r²SCAN+rVV10 gives melt-quenched amorphous SiTeSe (atomic ratio Si:Te:Se = 47:27:26) (remark: a learned potential made the glass) a vibrational entropy S_vib at 300 K of 4.07 k_B per atom and a ZPE of 40.2 meV per atom.
r²SCAN+rVV10 gives amorphous B60Li25Si15 oxide (remark: a learned potential made the glass) a vibrational entropy S_vib at 300 K of 1.59 k_B per atom and a ZPE of 116 meV per atom.
r²SCAN+rVV10 predicts that amorphous B49H30N21 at 2.651 g/cm³ (remark: a learned potential made the glass; the glass is under strong stress) has a vibrational entropy S_vib at 300 K of 0.538 k_B per atom and a ZPE of 195 meV per atom.
r²SCAN+rVV10 predicts that melt-quenched amorphous Al₁₁.₄Ti₈.₈B₈.₄Si₈.₁O₆₃.₄ (remark: a learned potential made the glass) has a vibrational entropy S_vib at 300 K of 1.78 k_B per atom and a ZPE of 98.3 meV per atom.
r²SCAN+rVV10 gives amorphous 59SiO₂-33SrO-8CaO (mol%) (remark: a learned potential made the glass) a vibrational entropy S_vib at 300 K of 2.20 k_B per atom and a ZPE of 86.2 meV per atom.
r²SCAN+rVV10 predicts that melt-quenched amorphous Si₃₁P₂O₆₇ (remark: a learned potential made the glass) has a vibrational entropy S_vib at 300 K of 1.68 k_B per atom and a ZPE of 105 meV per atom.
r²SCAN+rVV10 predicts that melt-quenched amorphous Zn₂₂.₂Hf₁₁.₁Mg₁₁.₁O₅₅.₆ (remark: a learned potential made the glass) has a vibrational entropy S_vib at 300 K of 2.56 k_B per atom and a ZPE of 63.2 meV per atom.
r²SCAN+rVV10 gives melt-quenched amorphous Ta₂₁.₆Ba₁₂.₂O₆₆.₂ (remark: a learned potential made the glass) a vibrational entropy S_vib at 300 K of 2.89 k_B per atom and a ZPE of 64.3 meV per atom.
r²SCAN+rVV10 predicts that melt-quenched amorphous GeSbTe (atomic ratio Ge:Sb:Te = 25:20:55) (remark: a learned potential made the glass) has a vibrational entropy S_vib at 300 K of 5.76 k_B per atom and a ZPE of 19.1 meV per atom.
r²SCAN gives amorphous Fe72B20Ta8 (remark: a learned potential made the glass) a vibrational entropy S_vib at 300 K of 3.09 k_B per atom and a ZPE of 47.9 meV per atom.
r²SCAN predicts that a-FeNiB (atomic ratio Fe:Ni:B = 75:5:20) (remark: a learned potential made the glass) has a vibrational entropy S_vib at 300 K of 2.99 k_B per atom and a ZPE of 48.6 meV per atom.
r²SCAN+rVV10 gives amorphous Zn60Al40 oxide (remark: a learned potential made the glass) a vibrational entropy S_vib at 300 K of 2.31 k_B per atom and a ZPE of 72.7 meV per atom.
r²SCAN+rVV10 gives melt-quenched amorphous Nb₁₈Ti₈.₄Ga₄.₇O₆₈.₉ (remark: a learned potential made the glass) a vibrational entropy S_vib at 300 K of 2.26 k_B per atom and a ZPE of 72.7 meV per atom.
r²SCAN+rVV10 predicts that melt-quenched amorphous Al₁₈.₆Si₇.₄Hf₆.₇La₄.₅O₆₂.₈ (remark: a learned potential made the glass) has a vibrational entropy S_vib at 300 K of 1.94 k_B per atom and a ZPE of 84.9 meV per atom.
r²SCAN+rVV10 gives melt-quenched amorphous Si₃₀.₂Y₇.₁B₂O₃₄.₇N₂₆.₁ (remark: a learned potential made the glass) a vibrational entropy S_vib at 300 K of 1.61 k_B per atom and a ZPE of 102 meV per atom.
r²SCAN+rVV10 gives melt-quenched amorphous Zr₂₉.₉Ta₃O₆₇.₂ (remark: a learned potential made the glass) a vibrational entropy S_vib at 300 K of 2.26 k_B per atom and a ZPE of 68.7 meV per atom.
r²SCAN+rVV10 gives melt-quenched amorphous GeSiSe (atomic ratio Ge:Si:Se = 8:36:56) (remark: a learned potential made the glass) a vibrational entropy S_vib at 300 K of 4.02 k_B per atom and a ZPE of 40.1 meV per atom.
r²SCAN+rVV10 gives melt-quenched amorphous SiCN:H (30 at.% Si, 34 at.% C, 19 at.% N and 17 at.% H, ρ = 2.119 g/cm³) (remark: a learned potential made the glass) a vibrational entropy S_vib at 300 K of 1.186 k_B per atom and a ZPE of 143 meV per atom.
r²SCAN+rVV10 gives melt-quenched amorphous Ge₂Se₃ (remark: a learned potential made the glass) a vibrational entropy S_vib at 300 K of 4.79 k_B per atom and a ZPE of 27.7 meV per atom.
r²SCAN+rVV10 predicts that melt-quenched amorphous SnGeTe (atomic ratio Sn:Ge:Te = 12:25:63) (remark: a learned potential made the glass) has a vibrational entropy S_vib at 300 K of 5.80 k_B per atom and a ZPE of 18.9 meV per atom.
r²SCAN+rVV10 predicts that melt-quenched amorphous InGeSe (atomic ratio In:Ge:Se = 13:22:65) (remark: a learned potential made the glass) has a vibrational entropy S_vib at 300 K of 4.87 k_B per atom and a ZPE of 27.0 meV per atom.
r²SCAN+rVV10 gives amorphous La59Si36Al5 oxynitride with 21% N (remark: a learned potential made the glass) a vibrational entropy S_vib at 300 K of 2.51 k_B per atom and a ZPE of 73.1 meV per atom.
r²SCAN+rVV10 predicts that amorphous Si92O8 at 2.261 g/cm³ (remark: a learned potential made the glass) has a vibrational entropy S_vib at 300 K of 2.43 k_B per atom and a ZPE of 62.0 meV per atom.
r²SCAN+rVV10 gives melt-quenched amorphous Si₂₉.₆Y₅.₁Al₁.₈O₅₁.₄N₁₂.₁ (remark: a learned potential made the glass) a vibrational entropy S_vib at 300 K of 1.68 k_B per atom and a ZPE of 99.9 meV per atom.
r²SCAN+rVV10 gives amorphous Si82Al10P8 oxide (remark: a learned potential made the glass) a vibrational entropy S_vib at 300 K of 1.68 k_B per atom and a ZPE of 104 meV per atom.
r²SCAN+rVV10 gives melt-quenched amorphous Hf₁₉.₂Al₁₇O₆₃.₈ (remark: a learned potential made the glass) a vibrational entropy S_vib at 300 K of 2.08 k_B per atom and a ZPE of 77.6 meV per atom.
r²SCAN predicts that a-FeCoBP (atomic ratio Fe:Co:B:P = 54:20:9:17) (remark: a learned potential made the glass) has a vibrational entropy S_vib at 300 K of 3.22 k_B per atom and a ZPE of 44.5 meV per atom.
r²SCAN+rVV10 predicts that melt-quenched amorphous Al₂₁.₆P₈.₉Si₅O₆₄.₅ (remark: a learned potential made the glass) has a vibrational entropy S_vib at 300 K of 1.67 k_B per atom and a ZPE of 99.2 meV per atom.
r²SCAN+rVV10 gives melt-quenched amorphous Si₂₉Ca₁₃O₃₁.₉N₂₆.₁ (remark: a learned potential made the glass) a vibrational entropy S_vib at 300 K of 1.74 k_B per atom and a ZPE of 95.3 meV per atom.
r²SCAN+rVV10 gives melt-quenched amorphous Si₁₉.₅B₈.₆Na₇Al₃.₉O₆₁.₁ (remark: a learned potential made the glass) a vibrational entropy S_vib at 300 K of 1.86 k_B per atom and a ZPE of 103 meV per atom.
r²SCAN+rVV10 gives amorphous Sb34Ge15Se51 (remark: a learned potential made the glass) a vibrational entropy S_vib at 300 K of 5.24 k_B per atom and a ZPE of 23.4 meV per atom.
r²SCAN+rVV10 gives melt-quenched amorphous Si₃₉.₄B₂.₁O₁₁.₇N₄₆.₈ (remark: a learned potential made the glass) a vibrational entropy S_vib at 300 K of 1.24 k_B per atom and a ZPE of 112 meV per atom.